Compound & Space group & Functional & Remark & Total magnetic moment [μB per formula unit] \\
\hline
SrCuGe (strontium copper germanide) & P6$_3$/mmc, no. 194 & r2SCAN & - & 0.00 \\
orthorhombic CoP & - & RPBE & - & 0.00 \\
PbPt$_2$Se$_3$ (lead platinum selenide) & P4$_1$2$_1$2, no. 92 & r2SCAN & - & 0.00 \\
Ta$_2$RuPtSn$_2$ intermetallic & P-4m2, no. 115 & r2SCAN & - & 0.00 \\
MnGe2O4(AsO4) & P1 & HSE06 & the magnetic order is undecided & 0.00 \\
ZrH$_2$P$_2$O$_6$ & P-3m1, no. 164 & vdW-DF3-opt2 & - & 0.00 \\
RbTlI2Br2 & I4mm & r2SCAN & - & 0.00 \\
TiIrBr$_6$ (titanium iridium bromide) & C2, no. 5 & PBE+D3(BJ) & another spin order may be lower & 1.00 \\
ErCuAl intermetallic & P-62m, no. 189 & PBEsol & another spin order may be lower & 2.59 \\
Fe$_{16}$SiC$_4$ & C2/m, no. 12 & r2SCAN & - & 39.33 \\
CdI (cadmium iodide) & R-3m, no. 166 & HSEsol & - & 0.00 \\
LaCrSe3 & Pnma & r2SCAN & - & 0.00 \\
Co$_4$Fe$_4$SiGe$_3$ & Cm, no. 8 & HSE06 & another spin order may be lower & 15.69 \\
Tl$_3$Ge$_2$F$_{11}$ & I4/mmm, no. 139 & r2SCAN & - & 0.00 \\
ZrTiMoCo intermetallic & P4mm, no. 99 & r2SCAN & another spin order may be lower & 0.55 \\
NbCsB$_2$O$_6$ & Pmn2$_1$, no. 31 & r2SCAN & - & 0.00 \\
AgIn2Te3I & Cm & r²SCAN+rVV10 & - & 0.00 \\
Cu$_3$Fe$_3$Ga$_2$Se$_8$ (copper iron gallium selenide) & P-4, no. 81 & r2SCAN & - & 0.00 \\
ZnBeTe2 & R3m & r2SCAN & - & 0.00 \\
ScNb2Fe9 & R-3m & r2SCAN & - & 18.18 \\
CdGa$_2$Se$_3$ (cadmium gallium selenide) & C2/m, no. 12 & r2SCAN & - & 0.00 \\
Sc$_4$Np$_4$O$_{11}$ (scandium neptunium oxide) & Pm, no. 6 & r²SCAN+U & - & 0.00 \\
LaNdAcMnPO3Te & R-3m & HSE06 & 4f moments left out & 0.00 \\
Ce$_6$Fe$_2$Ga intermetallic & Immm, no. 71 & r2SCAN & - & 0.00 \\
Nb4VO12 & P1 & r²SCAN+U & the magnetic order is undecided & 1.00 \\
LiRuSn$_4$ intermetallic & I4/mcm, no. 140 & r2SCAN & - & 0.00 \\
Cs4Fe3HgF12 & R-3m & r2SCAN & another spin order may be lower & 12.86 \\
CoPt$_4$Ni intermetallic & P4/mmm, no. 123 & HSE06 & - & 4.33 \\
KPb4LaSe6 & I41/amd & r²SCAN+rVV10 & - & 0.00 \\
BaFePtP$_2$ (barium iron platinum phosphide) & F222, no. 22 & HSE06 & - & 0.00 \\
WCo$_2$Ni intermetallic & I-4m2, no. 119 & optPBE-vdW & another spin order may be lower & 1.00 \\
L12 GaFe$_3$ & - & rMS-RPBEl & - & 7.12 \\